Simulation summary

Nb13LiO33 [#12] was studied in r2SCANh, where its energy of formation equals -2.87 eV/atom. Within r²SCAN, Ce2CrN3 [Immm] is found to have an energy of formation of -1.48 eV/atom. NiCa2N2 [#12] was studied in r²SCAN, where its energy of formation equals -0.73 eV/atom. Within r²SCAN, RhCuGeS4 [#74] is found to have an energy of formation of -0.55 eV/atom. When PuS2O8 (phase not stated) is measured, the formation enthalpy is -526 kcal/mol (298 K). PuS2O8 [#146] was studied in r2SCAN+U, where its energy of formation equals -2.03 eV/atom. Within r²SCAN, Sn2NiSr [#62] is found to have an energy of formation of -0.49 eV/atom. Within r²SCAN, SrGaGeH [P3m1] is found to have an energy of formation of -0.59 eV/atom. Al2ZnSiN4 [#4] was studied in r²SCAN, where its energy of formation equals -1.29 eV/atom. Within r²SCAN, Cr2AgYO8 [#82] is found to have an energy of formation of -2.10 eV/atom. CdHgAs2P2 [#21] was studied in r2SCAN+rVV10, where its energy of formation equals -0.05 eV/atom. Within r2SCAN+rVV10, AlIn2K3Te6 [#140] is found to have an energy of formation of -0.90 eV/atom. Within r²SCAN, NiSr4O6 [#167] is found to have an energy of formation of -2.49 eV/atom. Within r2SCAN+D3(BJ), Sb2S2Te [#166] is found to have an energy of formation of -0.18 eV/atom. Fe4RuNb [#216] was studied in TPSS (remark: doubtful: it includes the strain energy of another functional's geometry), where its energy of formation equals -0.03 eV/atom. Within PBEsol+D3(BJ), GaBa2Si [#38] (remark: doubtful: it includes the strain energy of another functional's geometry) is found to have an energy of formation of -0.44 eV/atom. Within r2SCAN+rVV10, PaOCl [#12] is found to have an energy of formation of -2.88 eV/atom. BiSnCsBr6 [#162] was studied in r²SCAN, where its energy of formation equals -1.18 eV/atom. Within r2SCAN+rVV10, Pd3K2Te4 [#69] is found to have an energy of formation of -0.68 eV/atom. TiPbAs2O8 [#147] was studied in r²SCAN, where its energy of formation equals -1.87 eV/atom. Within r2SCAN+U+rVV10, NiICl [C2/m] is found to have an energy of formation of -0.63 eV/atom. In experiments on Zn3N2 (cubic, Ia-3), the formation enthalpy is -22.6 kJ/mol, or -0.0468 eV/atom (298 K). Within MACE-MPA-0 (machine-learned potential), Zn3N2 [#139] is found to have an energy of formation of 0.23 eV/atom. Within r2SCAN+rVV10, PbTc2Mo7 [#129] is found to have an energy of formation of 0.05 eV/atom. BaTa4S8 [P-1] was studied in r2SCAN+rVV10, where its energy of formation equals -1.45 eV/atom. CdZnGe2O6 [C2/c] was studied in r²SCAN, where its energy of formation equals -1.70 eV/atom.